Computed values

BP (space group R-3m)
functional: HSE06+BSE
refractive index at 589 nm with excitons: 3.300
experimental value: BP (F-43m): refractive index 3

AlGaN₄Y₂ (space group P3m1)
functional: HSE06+BSE
refractive index at 589 nm with excitons: 2.667

theta-Al2O3 (space group C2/m), at 3 GPa
functional: HSE06+BSE
refractive index at 589 nm with excitons: 1.789
experimental value: Al2O3 (phase not stated) at ambient pressure: refractive index 1.75 (293 K)

AlGa₂N₃ (space group I-4m2), ε_[110] = -0.8%, uniaxial
functional: HSE06+BSE
refractive index at 589 nm with excitons: 2.336

H₆Rb₃Rh (space group Fm-3m), ε_[110] = -1.6%, uniaxial
functional: HSE06+BSE
refractive index at 589 nm with excitons: 2.001

AgBaCoH₆ (space group F-43m), lattice fixed to that of NaBaCoH₆
functional: HSE06+BSE
refractive index at 589 nm with excitons: 2.202

AgH₆MgRh (space group F-43m), lattice fixed to that of NaMgRhH₆
functional: HSE06+BSE
refractive index at 589 nm with excitons: 2.546

CaMg₂N₂ (space group P-3m1), uniaxially strained by -2.25% along [0001], zero transverse strain
functional: HSE06+BSE
refractive index at 589 nm with excitons: 2.508